Calculated properties

SrMgIr2Ga2 (P-3m1)
functional: DFT (r2SCAN)
mean Bader atomic volume of strontium: 19.7 Å^3
mean Bader atomic volume of magnesium: 5.3 Å^3
mean Bader atomic volume of iridium: 28.7 Å^3
mean Bader atomic volume of gallium: 17.6 Å^3

CoAsP (P21)
functional: DFT (r2SCAN)
mean Bader atomic volume of cobalt: 10.4 Å^3
mean Bader atomic volume of arsenic: 16.6 Å^3
mean Bader atomic volume of phosphorus: 15.4 Å^3

Sr2MnSbO6 (I4/m)
functional: r2SCAN+U
mean Bader atomic volume of strontium: 15.7 Å^3
mean Bader atomic volume of manganese: 7.8 Å^3
mean Bader atomic volume of antimony: 8.6 Å^3
mean Bader atomic volume of oxygen: 12.8 Å^3

Rb2Cd2Si2O7 (P-31m)
functional: DFT (r2SCAN)
mean Bader atomic volume of rubidium: 20.3 Å^3
mean Bader atomic volume of cadmium: 14.0 Å^3
mean Bader atomic volume of silicon: 2.9 Å^3
mean Bader atomic volume of oxygen: 14.4 Å^3

Hf5Sc5Sn6 (Amm2)
functional: DFT (r2SCAN)
mean Bader atomic volume of scandium: 12.2 Å^3
mean Bader atomic volume of hafnium: 20.5 Å^3
mean Bader atomic volume of tin: 32.0 Å^3

Ni2Pt8Zn (C2/m)
functional: DFT (r2SCAN)
mean Bader atomic volume of nickel: 10.0 Å^3
mean Bader atomic volume of platinum: 16.1 Å^3
mean Bader atomic volume of zinc: 9.8 Å^3

Ga2InNi5 (I4/mmm)
functional: DFT (r2SCAN)
mean Bader atomic volume of nickel: 12.1 Å^3
mean Bader atomic volume of indium: 14.7 Å^3
mean Bader atomic volume of gallium: 11.3 Å^3

AlCu2GaS2Se2 (C2)
functional: DFT (r2SCAN)
mean Bader atomic volume of copper: 14.5 Å^3
mean Bader atomic volume of gallium: 13.5 Å^3
mean Bader atomic volume of aluminum: 5.8 Å^3
mean Bader atomic volume of selenium: 29.8 Å^3
mean Bader atomic volume of sulfur: 26.2 Å^3

EuZn13 (Fm-3c)
functional: DFT (r2SCAN)
mean Bader atomic volume of europium: 21.1 Å^3
mean Bader atomic volume of zinc: 15.2 Å^3

Ba2PdZn6 (P-3m1)
functional: DFT (r2SCAN)
mean Bader atomic volume of barium: 27.6 Å^3
mean Bader atomic volume of palladium: 24.7 Å^3
mean Bader atomic volume of zinc: 21.5 Å^3

Li5O6Ru (C2/m)
functional: DFT (r2SCAN)
mean Bader atomic volume of lithium: 2.8 Å^3
mean Bader atomic volume of ruthenium: 8.7 Å^3
mean Bader atomic volume of oxygen: 13.0 Å^3